With PBEsol, we obtain for ScNbGe (scandium niobium germanide) [P4/nmm, no. 129] a cell volume V (6 atoms) of 110.9 Å³.

With HSE06, we obtain for CaPdO₃ (calcium palladium oxide) [P6₃mc, no. 186] a conventional cell volume (10 atoms) of 136.8 Å³ and a volume per atom of 13.68 Å³.

With PBE, we obtain for CrI2 [Pmmn] a cell volume (6 atoms) of 237.6 Å³.

With r2SCAN, we obtain for fluorite-type CoSi₂ [Fm-3m, no. 225] a conventional cell volume of 150.1 Å³ and a number of formula units Z of 4.

Calculations on Pr3Ga3Ge2O10S3 [P-62c] with optB88-vdW yield a conventional cell volume of 663.2 Å³ and a number of formula units Z of 2.

Calculations on TiSi2O6 [Pbcn] with r2SCAN yield a cell volume V of 412.6 Å³, a number of formula units Z of 4 and a volume per atom of 11.46 Å³.

With GFN1-xTB (tight binding), we obtain for Al₂PAs [Pmn2₁, no. 31] a conventional cell volume of 343.1 Å³, a number of formula units Z of 4 and a volume per atom of 21.45 Å³.

With r²SCAN+D4, we obtain for V₂Pt₃ intermetallic [Pmm2, no. 25] a cell volume V (20 atoms) of 287.4 Å³ and a volume per atom of 14.37 Å³.

With r2SCAN, we obtain for ZrTi₂N₃ (zirconium titanium nitride) [Immm, no. 71] a cell volume V of 125.4 Å³ and a number of formula units Z of 2.

With PBEsol, we obtain for Ta3Cr5 [P4/mmm] a conventional cell volume (8 atoms) of 108.7 Å³.

With r2SCAN, we obtain for CeCuOS [P4/nmm, no. 129] a volume of the conventional unit cell of 130.7 Å³ and a number of atoms in the cell of 8.

Calculations on Rb2RuBr4Cl2 [C2/m] with r²SCAN+rVV10 yield a unit cell volume (18 atoms) of 531.7 Å³.

Calculations on TlBiMo₂O₈ (thallium bismuth molybdenum oxide) [Pccm, no. 49] with r2SCAN yield a unit cell volume of 377.0 Å³ and a number of formula units Z of 2.

Calculations on InAl₃As₃Sb [Cm, no. 8] with MACE-MPA-0 (machine-learned potential) yield a cell volume V of 419.7 Å³ and a number of formula units Z of 2.

Calculations on Cr₃Al intermetallic [Fm-3m, no. 225] with r2SCAN (remark: doubtful) yield a cell volume V (16 atoms) of 216.3 Å³.

With r2SCAN, we obtain for Be₂SSe [I-42d, no. 122] a volume of the conventional unit cell (16 atoms) of 252.7 Å³.

Calculations on TiZnIn₂ intermetallic [P4/mmm, no. 123] with SevenNet-l3i5 (machine-learned potential) yield a conventional cell volume of 78.04 Å³ and a number of atoms in the cell of 4.

Calculations on marcasite FeS₂ [Pnnm, no. 58] with PET-OMat-S (machine-learned potential) yield a cell volume V of 81.39 Å³ and a number of atoms in the cell of 6.

Calculations on Fe₃RuAl₄ intermetallic [I4/mmm, no. 139] with r2SCAN yield a unit cell volume (Z = 2) of 205.3 Å³ and a volume per atom of 12.83 Å³.

Calculations on HfRuIrAl intermetallic [F-43m, no. 216] with r2SCAN yield a conventional cell volume (Z = 4) of 243.9 Å³.

With LDA, we obtain for CoNi3In4 [Im-3m] (remark: doubtful) a unit cell volume (Z = 2) of 229.8 Å³.

With PBE, we obtain for iridarsenite (IrAs₂) [P2₁/c, no. 14] a unit cell volume of 216.5 Å³ and a number of formula units Z of 4.

With PET-OMAD-S (machine-learned potential), we obtain for Ta₂NbMoC₂ (tantalum niobium molybdenum carbide) [P3m1, no. 156] a cell volume V of 79.70 Å³ and a number of atoms in the cell of 6.

With r2SCAN, we obtain for Fe₂CuSn₂ intermetallic [Pmma, no. 51] a conventional cell volume (10 atoms) of 164.2 Å³ and a volume per atom of 16.42 Å³.

With MACE-MPA-0 (machine-learned potential), we obtain for FeCo₃Pt intermetallic [P2₁/m, no. 11] a unit-cell volume of 123.1 Å³, a number of formula units Z of 2 and a volume per atom of 12.31 Å³.

With r2SCAN, we obtain for TiVSi₄ (titanium vanadium silicide) [P6₄22, no. 181] a volume of the unit cell of 237.6 Å³, a number of atoms in the cell of 18 and a volume per atom of 13.20 Å³.

With r2SCAN, we obtain for La₃AuAl₃Si₂ (lanthanum gold aluminum silicide) [P-62m, no. 189] a unit-cell volume (Z = 1) of 204.2 Å³.

With MACE-MPA-0 (machine-learned potential), we obtain for Nb₂Ru₃Co intermetallic [R-3m, no. 166] a unit cell volume (hexagonal axes, 18 atoms) of 265.9 Å³ and a volume per atom of 14.77 Å³.

Calculations on Ba₄Ag₃Ge₂₀ (barium silver germanide) [Pm-3n, no. 223] with r2SCAN yield a volume of the unit cell (54 atoms) of 1288 Å³.

With r²SCAN+D4, we obtain for cubic Na₂S a conventional cell volume of 271.4 Å³ and a number of atoms in the cell of 12.

Calculations on TiFeO3 [Pm-3m] with r2SCAN (remark: doubtful) yield a unit-cell volume (5 atoms) of 51.22 Å³ and a volume per atom of 10.24 Å³.

With vdW-DF3-opt2, we obtain for RbKAg₂Te₂ (rubidium potassium silver telluride) [P-3m1, no. 164] a unit-cell volume of 194.2 Å³ and a number of formula units Z of 1.